Calculated properties

Within r²SCAN+rVV10 and r²SCAN, monoclinic Se2 Si1 in P2₁/c is found to have a strongest infrared line of 370 cm-1, a strongest infrared line's intensity of 309 km/mol, a total infrared intensity of 817 km/mol and a highest polar longitudinal frequency of 495 cm-1. trigonal Na2 P2 Th1 in P3̄m1 was studied in r2SCAN, where its volume equals 25 Å³/atom.